AgCu2Ga in F-43m; MACE-MPA-0 (machine-learned potential); unit cell volume (16 atoms): 231.1 Å³; volume per atom: 14.45 Å³
Sc₅Sn₄ in Cmce; DFT-r2SCAN; unit cell volume (Z = 4): 865.8 Å³
Sn₄AsF₄Cl in Cm; DFT (LDA); volume of the conventional unit cell: 388.1 Å³; number of formula units Z: 2
Ga₂CS in R3m; DFT-PBE; unit cell volume (hexagonal axes): 202.6 Å³; number of atoms in the cell: 12
Ta₃NbP₈ in P1; DFT-r2SCAN; cell volume: 191.6 Å³; number of formula units Z: 1
Y₂HgTe in Cmcm; r²SCAN+rVV10; volume of the unit cell: 440.3 Å³; number of formula units Z: 4; volume per atom: 27.52 Å³
NiCuAl₂Si₂ in R3̄m; DFT-r2SCAN; volume of the unit cell (hexagonal axes): 254.2 Å³; number of atoms in the cell: 18; volume per atom: 14.12 Å³
Cs₂Cu₂PdO₄ in P2₁/m; DFT-r2SCAN; cell volume: 340.0 Å³; number of atoms in the cell: 18
K2Cd(CN)4 in Fd-3m; DFT-r2SCAN; unit cell volume (88 atoms): 2130 Å³
α-PdSn₂; PBE0; volume of the unit cell: 1040 Å³; number of formula units Z: 16
EuIn₂Si₂ in P4mm; DFT-PBEsol; cell volume: 136.4 Å³; number of atoms in the cell: 5
FeNiMn₁₂Pd₂ in Amm2; DFT-PBEsol (remark: doubtful); cell volume: 350.1 Å³; number of formula units Z: 2; volume per atom: 10.94 Å³
PdNiSi₂ in Pmc2₁; PET-OMat-S (machine-learned potential); unit cell volume: 108.3 Å³; number of atoms in the cell: 8
KNa₂Au₃Sb₂ in R3̄m; PBEsol+D3; unit cell volume (hexagonal axes, Z = 3): 594.8 Å³
Cs₂NiSiTe₄ in C2/c; r²SCAN+rVV10; volume of the unit cell (32 atoms): 1224 Å³
Ti4Pt4SiGe3 in P-43m; DFT-r2SCAN; unit cell volume: 208.5 Å³; number of formula units Z: 1